First-principles data

compound & symmetry & functional & result \\
\hline
TlSrI3 & R3c & DFT (PBE) & cell volume (hexagonal axes, 30 atoms) 1478 Å³ \\
LaB$_5$P & P4mm & DFT (PBE) & cell volume (7 atoms) 86.23 Å³ \\
nickel ditelluride & Pa$\bar{3}$ & DFT (r2SCAN) & unit cell volume (12 atoms) 270.7 Å³ \\
InGaSbAs & Cm & PET-OMat-S (machine-learned potential) & conventional cell volume (16 atoms) 478.5 Å³ \\
SnSi$_2$ & I4$_1$/amd & GFN1-xTB (tight binding) & unit cell volume (Z = 4) 300.1 Å³ \\
BaIn & R-3m & r2SCAN+rVV10 & conventional cell volume (hexagonal axes, Z = 6) 541.7 Å³ \\
ZrTi$_3$Si$_4$ & Pmmm & DFT (r2SCAN) & unit cell volume 122.3 Å³; number of formula units Z 1 \\
cesium hexaiodotitanate & Fm$\bar{3}$m & r2SCAN+rVV10 & unit cell volume (36 atoms) 1489 Å³ \\
A15 Cr$_3$Ga & - & PBE0 & unit cell volume (8 atoms) 123.8 Å³ \\
Ta3Fe8Sn & R3m & DFT (PBEsol) & conventional cell volume (hexagonal axes, 36 atoms) 461.0 Å³ \\
SrCaHgP2 & Cmc21 & DFT (r2SCAN) & volume of the conventional unit cell (20 atoms) 497.2 Å³ \\
AuSn$_2$ & Fm$\bar{3}$m & DFT (PBEsol) & volume of the unit cell (Z = 4) 297.8 Å³; volume per atom 24.81 Å³ \\